First-principles data

Li₃ZrV₂S₆ in C2/m by r2SCAN meta-GGA => calculated Eg (direct) 0.40 eV
Zr₄O₅N₂ in P1 by r2SCAN meta-GGA => energy above the convex hull 7 meV per atom, atomisation energy per atom 7.36 eV atom⁻¹, crystal density 5.97 g/cm³
FePTe in P21/c, on the lattice of FeAsTe by r2SCAN meta-GGA (remark: without LO-TO splitting) => highest phonon wavenumber at q = 0 (without LO–TO splitting) 384 cm⁻¹
NiIr₂Pd in R3̄m by r2SCAN meta-GGA => N(EF) 1.06 per eV per atom
Cs2LiTlBr5 in Cmc21 by r2SCAN+rVV10 => ΔEf -1.47 eV atom⁻¹
ZrRhP in Pnma by r2SCAN meta-GGA (remark: metallic, and in good metals electrons carry most of the heat) => ratio of bulk modulus to shear modulus 1.93, longitudinal speed of sound 6.60 km s⁻¹, transverse acoustic velocity 3.65 km s⁻¹, mean acoustic wave velocity 4.07 km s⁻¹, Debye characteristic temperature 488 K, minimum lattice contribution to the thermal conductivity 1.3 W m-1 K-1
CoNi₃ in I4/mmm by DFT (PBEsol) => bulk modulus 234 GPa
Rb₂AuF in R3̄m by GAM => elastic constant C13 12.31 GPa, elastic constant C33 28.77 GPa, elastic constant C44 11.28 GPa, isotropic Poisson ratio (VRH) 0.301, polycrystalline longitudinal elastic wave velocity vl 2.307 km s⁻¹, shear sound speed (polycrystalline) 1.230 km s⁻¹
AcOH (101̄0) surface in R3̄m, 7.2 Å film by BEEF-vdW (remark: doubtful: it includes the strain energy of another functional's geometry) => surface energy σ 1.02 J/m2
Sc₂Pd₃In in P3̄m1 by r2SCAN meta-GGA => nearest-neighbour Sc–Pd distance 2.79 Å, nearest-neighbour Pd–In distance 2.80 Å
SrMgAgAu₂ in I4̄m2 by r2SCAN meta-GGA => main component Vzz of the EFG tensor at Sr 3.68 ×10²¹ V/m², (Vxx − Vyy)/Vzz at the Sr site 0.00, magnitude of the Sr quadrupole coupling constant 27.1 MHz, position of the highest-frequency peak in the strontium NQR spectrum 4.52 MHz, main component Vzz of the EFG tensor at Mg -0.04 ×10²¹ V/m²
cubic La2O3 in Ia-3, interstitial La, in the growth that favours it most by r2SCAN with HSE06 band edges => defect formation enthalpy with the Fermi energy at midgap -1.01 eV
Y₄PtTe₅ in C2/m by HSE06 hybrid DFT => calculated Eg (direct) 0.16 eV, calculated electronic band gap Eg with SOC included 0.00 eV
CaSc₅In₆ in Immm by r2SCAN meta-GGA => reflectance at 450 nm 55 %, reflectance at 550 nm 53 %, reflectance at 633 nm 54 %, reflectance at 650 nm 54 %
amorphous W₀.₇₁Ni₀.₂₂Pt₀.₀₇ by r2SCAN meta-GGA (remark: a learned potential made the glass) => mass per unit volume 17.373 g/cm³, mean coordination number (MCN) 12.512, mean nearest-neighbour bond distance 2.780 Å, formation energy 0.263 eV atom⁻¹
Sm2GeO5 in P21/c by r2SCAN meta-GGA => modulus of rigidity 56 GPa, E 147 GPa